First-principles data

monoclinic C$_{20}$H$_{8}$Br$_{2}$O$_{2}$ (P2$_{1}$/c) by r2SCAN+rVV10 => E$_{hull}$ 255 meV/atom, cohesive energy (E$_{coh}$) 5.70 eV atom⁻¹, crystal density 2.07 g/cc
CsLiHgS2 (Cmme), N on S's site by r2SCAN+rVV10 with HSE06 band edges => (+/2+) thermodynamic transition level above the valence band edge 0.23 eV, (+/2+) thermodynamic transition level below the conduction band edge 3.26 eV, (0/+) thermodynamic transition level above the valence band edge 1.58 eV, (0/+) thermodynamic transition level below the conduction band edge 1.91 eV, (-/0) thermodynamic transition level above the valence band edge 2.06 eV, (-/0) thermodynamic transition level below the conduction band edge 1.44 eV
tetragonal RhIrMnTa (I$\bar{4}$m2), neutral Mn-site vacancy, 32-atom cell by DFT-HSE06 (remark: doubtful) => cell spin magnetic moment 4.188 μB
amorphous Ge26Sb13Te55S6 by r2SCAN with HSE06's shift (remark: a learned potential made the glass; this method failed a lab check: Tauc gap, between like materials) => theoretical optical band gap (Tauc) 0.592 eV
monoclinic Mo$_{2}$P$_{4}$O$_{15}$ (P2$_{1}$/c) by DFT-HSE06 => maximum magnitude of the atomic-sphere moment μ(Mo) 0.41 μB
La2Zn2Cu (C2/m) by DFT-HSE06 => atomic volume 23.9 Å³ per atom
2L-CrCl$_{3}$ (SG 12) by r2SCAN+rVV10 => reversible work of separation per unit interface area 0.196 J m-2, interlayer shear stiffness 9.69 GPa/nm, interlayer gap measured between outermost atom centers 3.11 Å
Fe2P-type Pd$_{2}$Si by DFT-r2SCAN => heat of formation -0.68 eV atom⁻¹ [expt.: formation enthalpy = -0.828 eV/atom (298 K)]
MgZnIn4O8 (F-43m) by vdW-DF-cx => theoretical energy gap 1.64 eV
monoclinic Sn$_{3}$SrSe$_{4}$ (Pm) by r2SCAN+rVV10 (remark: without LO-TO splitting) => ω$_{max}$(Γ) 199 cm-1
KTcCl5 (P-1) by r2SCAN+rVV10 shifted to the HSE06 gap => zero-frequency electronic refractive index 2.05, ion-clamped dielectric constant 4.21, refractive index at 589 nm 2.18, long-wavelength birefringence 0.051, birefringence Δn at 589 nm 0.050, direct-transition absorption onset at α = 1 × 10⁴ cm⁻¹ 2.92 eV
tetragonal Al$_{2}$InLa$_{5}$ (I4/mcm) by DFT-r2SCAN => 5p orbital population per In atom (occupied states) 2.3, barycentre of the filled part of the In 5p band referenced to the Fermi energy -1.03 eV, 3p orbital population per Al atom (occupied states) 2.2, barycentre of the filled part of the Al 3p band referenced to the Fermi energy -1.17 eV
tetragonal ZnAu$_{2}$CuMg$_{2}$Sc$_{2}$ (001) (P$\bar{4}$m2), terminated by a half layer of AuZn, with ScMg beneath by DFT-r2SCAN => WF 4.10 eV
tetragonal Mo$_{8}$V (I4/mmm) by DFT-r2SCAN => imaginary part of the dielectric constant due to interband transitions at 0.5 eV 23, imaginary part of the dielectric constant due to interband transitions at 0.75 eV 20, imaginary part of the dielectric constant due to interband transitions at 1 eV 25, imaginary part of the dielectric constant due to interband transitions at 1.25 eV 29, imaginary part of the dielectric constant due to interband transitions at 1.5 eV 33, imaginary part of the dielectric constant due to interband transitions at 2 eV 28
monoclinic RuZnLaSrO$_{6}$ (Pc) by DFT-r2SCAN => absorption length at 30.4 nm (TDDFT) 15.6 nm, absorption length at 58.4 nm (TDDFT) 7.8 nm, TDDFT reflectance at 30.4 nm 1.88 %, TDDFT reflectance at 58.4 nm 7.6 %
monoclinic Bi$_{4}$Pt (C2/c) by r2SCAN+rVV10 => average Bader volume per Pt atom 24.8 Å3, average Bader volume per Bi atom 32.0 Å3